Computed values

PBEsol run on Ba2GeO4 (space group I4/mmm) finished: cell volume = 204.4 Å³, number of atoms in the cell = 14
r2SCAN run on Sc3RbCu2O6 (space group C2/m, No. 12) finished: cell volume = 339.4 Å³, number of formula units Z = 2
r2SCAN run on rutile SnO2 finished: cell volume (6 atoms) = 72.50 Å³
r2SCAN run on HfMnZn2 (space group P-3m1, No. 164) finished: cell volume = 381.4 Å³, number of atoms in the cell = 24
r2SCAN run on Ba3LaAg4 (space group Pm) finished: cell volume (8 atoms) = 271.2 Å³
rigid-ion Morse (force field) run on BaSrTiO4 (space group I4mm) finished: cell volume = 204.5 Å³, number of formula units Z = 2
PBEsol+SOC run on trigonal Te (space group P3_221, No. 154) finished: cell volume (3 atoms) = 96.46 Å³
PBEsol run on InCuO (space group Cmme, No. 67) finished: cell volume = 205.4 Å³, number of atoms in the cell = 12
PBEsol run on RuCuC5N6O (space group I4mm, No. 107) finished: cell volume = 583.1 Å³, number of atoms in the cell = 28, volume per atom = 20.82 Å³
r2SCAN run on ThRhSn (space group P-62m, No. 189) finished: cell volume = 203.3 Å³, number of formula units Z = 3, volume per atom = 22.59 Å³
PBE run on CaIn2As2 (space group R-3m, No. 166) finished: cell volume (hexagonal axes) = 414.8 Å³, number of atoms in the cell = 15, volume per atom = 27.65 Å³
MS2 run on perovskite BaSnO3 finished: cell volume (Z = 1) = 70.45 Å³, volume per atom = 14.09 Å³
LDA run on A15 Nb3Al (space group Pm-3n) finished: cell volume = 133.1 Å³, number of formula units Z = 2, volume per atom = 16.64 Å³
PBE run on Ta2Co4AlAg (space group Cmmm, No. 65) finished: cell volume (16 atoms) = 214.8 Å³
revTPSS run on rock-salt PbSe finished: cell volume = 232.0 Å³, number of atoms in the cell = 8
HISS run on CuTl3P2Te2 (space group P-4m2, No. 115) finished: cell volume = 229.4 Å³, number of formula units Z = 1, volume per atom = 28.68 Å³
r2SCAN run on wurtzite-derived Mg2PN3 finished: cell volume = 257.8 Å³, number of atoms in the cell = 24
r2SCAN+D3(BJ) run on C3H5N5 (space group P2_1/c, No. 14) finished: cell volume (Z = 4) = 455.0 Å³, volume per atom = 8.750 Å³
r2SCAN run on GaAl3N3P (space group Pm, No. 6) finished: cell volume (Z = 1) = 101.7 Å³, volume per atom = 12.71 Å³
SevenNet-l3i5+D3(BJ) (machine-learned potential) run on CaMg5P4 (space group P-3m1) finished: cell volume (10 atoms) = 198.2 Å³
rev-vdW-DF2 run on MnPtBi (space group P4_2/mmc, No. 131) finished: cell volume (6 atoms) = 132.2 Å³
r2SCAN run on TiOF2 (space group Pm, No. 6) finished: cell volume = 167.2 Å³, number of atoms in the cell = 12
PET-OMat-S (machine-learned potential) run on TaNbCo4 (space group R-3m) finished: cell volume (hexagonal axes) = 454.8 Å³, number of formula units Z = 6
PBEsol run on SiTe2 (space group I-42d) finished: cell volume = 388.4 Å³, number of formula units Z = 4, volume per atom = 32.36 Å³